DFT results

Zr2Cu2Zn (space group P4/mbm, no. 127) by r²SCAN -> interband contribution to ε2 at 0.5 eV 53, interband contribution to ε2 at 0.75 eV 41, interband contribution to ε2 at 1 eV 34, interband contribution to ε2 at 1.25 eV 27, interband contribution to ε2 at 1.5 eV 27, interband contribution to ε2 at 2 eV 22
BaPdSn2Si (space group I4mm) by r²SCAN -> interband contribution to ε2 at 3 eV 15, interband contribution to ε2 at 5 eV 5.4
Pt2Zn3 (space group C2/m, no. 12) by r²SCAN -> interband contribution to ε2 at 3 eV 9.5, interband contribution to ε2 at 5 eV 7.6
PdPtAu2 (space group R3m, no. 160) by r²SCAN -> interband contribution to ε2 at 3 eV 9.4, interband contribution to ε2 at 5 eV 5.2
La5CoGa2 (space group Pbam, no. 55) by r²SCAN -> interband contribution to ε2 at 3 eV 10, interband contribution to ε2 at 5 eV 5.5
V2WMo2 (space group C2/m, no. 12) by r²SCAN -> interband contribution to ε2 at 3 eV 21, interband contribution to ε2 at 5 eV 18
Zr6PdAl (space group I4/mmm, no. 139) by r²SCAN -> interband contribution to ε2 at 3 eV 13, interband contribution to ε2 at 5 eV 10
CaIrPtGe2 (space group P4/nmm, no. 129) by r²SCAN -> interband contribution to ε2 at 0.5 eV 32, interband contribution to ε2 at 0.75 eV 48, interband contribution to ε2 at 1 eV 30, interband contribution to ε2 at 1.25 eV 24, interband contribution to ε2 at 1.5 eV 30, interband contribution to ε2 at 2 eV 17
Pt (space group R-3m) by r²SCAN -> interband contribution to ε2 at 0.5 eV 146, interband contribution to ε2 at 0.75 eV 79, interband contribution to ε2 at 1 eV 51, interband contribution to ε2 at 1.25 eV 35, interband contribution to ε2 at 1.5 eV 27, interband contribution to ε2 at 2 eV 19
Ba4Rh2Ag5 (space group P2/m) by r²SCAN -> interband contribution to ε2 at 0.5 eV 32, interband contribution to ε2 at 0.75 eV 23, interband contribution to ε2 at 1 eV 19, interband contribution to ε2 at 1.25 eV 18, interband contribution to ε2 at 1.5 eV 15, interband contribution to ε2 at 2 eV 14
BaAgZn2 (space group Cmcm, no. 63) by r²SCAN -> interband contribution to ε2 at 0.5 eV 68, interband contribution to ε2 at 0.75 eV 41, interband contribution to ε2 at 1 eV 33, interband contribution to ε2 at 1.25 eV 26, interband contribution to ε2 at 1.5 eV 19, interband contribution to ε2 at 2 eV 13
MoNi2Ir (space group Pnma) by r²SCAN -> interband contribution to ε2 at 3 eV 30, interband contribution to ε2 at 5 eV 9.2
Cu2In (space group Fd-3m) by r²SCAN -> interband contribution to ε2 at 3 eV 9.4, interband contribution to ε2 at 5 eV 6.8
NaYPd6O8 (space group Pm-3, no. 200) by r²SCAN -> interband contribution to ε2 at 3 eV 9.8, interband contribution to ε2 at 5 eV 3.0
Zr2TiAl3 (space group P6_3/mmc, no. 194) by r²SCAN -> interband contribution to ε2 at 3 eV 14, interband contribution to ε2 at 5 eV 8.6
Ag5F (space group Cm, no. 8) by r²SCAN -> interband contribution to ε2 at 0.5 eV 25, interband contribution to ε2 at 0.75 eV 39, interband contribution to ε2 at 1 eV 21, interband contribution to ε2 at 1.25 eV 12, interband contribution to ε2 at 1.5 eV 9.1, interband contribution to ε2 at 2 eV 5.0